Computed values

## ScTi4Pt5 (P4/mmm)
r²SCAN results
energy above hull: 64 meV/atom
cohesive energy: 6.12 eV/atom
states at Fermi level: 0.62 per eV per atom
unenhanced Sommerfeld coefficient: 14.5 mJ/(mol K²)
density: 12.79 g/cm³
formation energy with spin-orbit coupling: -0.997 eV/atom

## orthorhombic NiP5Ti2 (Pnma, #62)
r²SCAN results
energy above hull: 0.0 meV/atom
cohesive energy: 4.69 eV/atom
states at Fermi level: 0.24 per eV per atom
unenhanced Sommerfeld coefficient: 4.48 mJ/(mol K²)
density: 4.48 g/cm³